Simulation summary

Q: What does DFT-r2SCAN give for Zr2CBi (P63/mmc)?
A: The interband ε2 (3 eV) is 11 and the interband ε2 (5 eV) is 12.

Task: estimate the DFT-r2SCAN result for SrSn₄(PO₄)₆ (R3̄).
Answer: strongest infrared line 1090 cm-1, strongest infrared line's intensity 7943 km/mol, total infrared intensity 27719 km/mol and highest polar longitudinal frequency 1259 cm-1

Task: estimate the r2SCAN+rVV10 result for Tl2PbS2 (P-3m1).
Answer: mean Bader charge (Tl) 0.48 e, mean Bader charge (Pb) 1.06 e and mean Bader charge (S) -1.01 e

Task: estimate the DFT-HSE06 result for Cs₂LiInF₆ (P3̄m1) (+2.25% shear strain between [11-20] and [0001]).
Answer: lowest optical phonon at the zone centre (negative if imaginary) 38.57 cm⁻¹